Calculated properties

derived from AMSET without the carriers' screening of phonons (r2SCAN's bands fitted to HSE06's, with spin-orbit coupling), and from the phonons' Boltzmann equation (r2SCAN) gives MgCdSi2As4 (I-4) a peak p-type ZT at 600 K with the lattice thermal conductivity scaled from 300 K of 0.241.